r2SCAN+rVV10 run on tetragonal Mn₂GeSe₄ (space group I4̄2m, tetragonal) finished: vibrational entropy (50 K) = 42.0 J/(mol K), vibrational entropy (100 K) = 102.9 J/(mol K), vibrational entropy (200 K) = 197.4 J/(mol K), vibrational entropy (298 K) = 261.1 J/(mol K), vibrational entropy (600 K) = 379.4 J/(mol K), vibrational entropy (1000 K) = 467.6 J/(mol K)
r²SCAN run on hexagonal Al₃Cu₂MnTi₃ (space group P6̄2m, hexagonal) finished: energy above hull = 122 meV/atom, cohesive energy = 4.25 eV/atom, states at Fermi level = 0.64 per eV per atom, unenhanced Sommerfeld coefficient = 13.68 mJ/(mol K²), density = 5.17 g/cm³